We ran PBEsol+DMFT on Co₂Cu₅ (C2/m, No. 12) and found that its γel is 49.049 mJ/(mol K²).
When manganese tetraboride (MnB4) (Pnnm, No. 58) (+3% (100) biaxial strain) is calculated with PBEsol+DMFT, the γel is 13.615 mJ/(mol K²).
We ran PBEsol+DMFT on NbNi₂ (001) (I4/mmm, No. 139) (11.7 Å thick) and found that its γel is 5.202 mJ/(mol K²).
We ran PBEsol+DMFT on ordered Zr₀.₈Ti₀.₂C (001) (I4/mmm, No. 139) (11.5 Å thick) and found that its γel is 0.680 mJ/(mol K²).
We ran PBEsol+DMFT on C₂CuN₂Se₂ (C2/m, No. 12) and found that its γel is 7.938 mJ/(mol K²).
We ran PBEsol+DMFT on nickel (Ni) (Fm-3m, No. 225) and found that its γel is 21.87 mJ/(mol K²). In experiments on Ni (Fm-3m), the Sommerfeld coefficient is 7.3 mJ/(mol K²) (calorimetry).
We ran PBEsol+DMFT on NiCuZnAl (Cmm2, No. 35) and found that its γel is 3.276 mJ/(mol K²).
When Mg₂NiAg (110) (Fm-3m, No. 225) (4.5 Å thick) is calculated with PBEsol+DMFT, the γel is 4.984 mJ/(mol K²).
We ran PBEsol+DMFT on CaRu2Ga3 (Cmcm) and found that its γel is 7.680 mJ/(mol K²).
When Ni3InSnSe2 (R-3m) is calculated with PBEsol+DMFT, the γel is 8.386 mJ/(mol K²).
When Sr₂Ni₂As₂N (010) (C2/m, No. 12) (4.0 Å thick) is calculated with PBEsol+DMFT, the γel is 18.403 mJ/(mol K²).
We ran PBEsol+DMFT on BaPd₂InGe (100) (P4/nmm, No. 129) (9.0 Å thick) and found that its γel is 6.295 mJ/(mol K²).
When TiNbAl (P6₃/mmc, No. 194) is calculated with PBEsol+DMFT, the γel is 3.468 mJ/(mol K²).
When Ba₂PtPdPb₄ (Amm2, No. 38) is calculated with PBEsol+DMFT, the γel is 6.152 mJ/(mol K²).
We ran PBEsol+DMFT on CoNi₄ (10-11) (R-3m, No. 166) (4.2 Å thick) and found that its γel is 128.65 mJ/(mol K²).
When Sc₃Pd₂Ga₃Si (P-62m, No. 189) (lattice parameters set to Sc₃Pd₂Al₃Si values) is calculated with PBEsol+DMFT, the γel is 6.579 mJ/(mol K²).
When CrFe₄Rh (F-43m, No. 216) (+2.25% (001) biaxial strain) is calculated with PBEsol+DMFT, the γel is 153.12 mJ/(mol K²).
We ran PBEsol+DMFT on IrCo3Ni (Imm2) (+2% biaxial strain in the (010) plane) and found that its γel is 59.60 mJ/(mol K²).
We ran PBEsol+DMFT on TaVWSi₆ (Fmm2, No. 42) and found that its γel is 6.948 mJ/(mol K²).
When GdCo₂B₂C (100) (I4/mmm, No. 139) (3.5 Å thick) is calculated with PBEsol+DMFT, the γel is 16.650 mJ/(mol K²).
We ran PBEsol+DMFT on V₂CrIr₉ (P4/mmm, No. 123) and found that its γel is 43.06 mJ/(mol K²).
When Pd₉NiIn₂ (P4/mmm, No. 123) is calculated with PBEsol+DMFT, the γel is 30.35 mJ/(mol K²).
When W2Ru (I4/mmm) is calculated with PBEsol+DMFT, the γel is 9.387 mJ/(mol K²).
When RuFe₂Al₃ (110) (P4/mmm, No. 123) (6.2 Å thick) is calculated with PBEsol+DMFT, the γel is 74.22 mJ/(mol K²).